1. orthorhombic RaAl3 (space group Cmcm, orthorhombic), H interstitial (H_i): r2SCAN E_bind (single H interstitial) 0.57 eV, excess volume of the cell with one added H atom over the pristine cell -1.3 Å^3, change in total cell magnetisation on addition of one hydrogen atom 0.90 μB
2. cubic CaPd6Sb (space group Fm-3m, cubic), H interstitial (H_i): r2SCAN E_bind (single H interstitial) 0.26 eV, excess volume of the cell with one added H atom over the pristine cell 2.4 Å^3, change in total cell magnetisation on addition of one hydrogen atom 0.00 μB
3. tetragonal MgZrAs2 (space group I4_1/amd, tetragonal), H interstitial (H_i): r2SCAN E_bind (single H interstitial) -1.08 eV, excess volume of the cell with one added H atom over the pristine cell 2.6 Å^3, change in total cell magnetisation on addition of one hydrogen atom 0.00 μB
4. tetragonal SrAl4 (space group I4/mmm, tetragonal), H interstitial (H_i): r2SCAN E_bind (single H interstitial) -0.45 eV, excess volume of the cell with one added H atom over the pristine cell 5.2 Å^3, change in total cell magnetisation on addition of one hydrogen atom 0.00 μB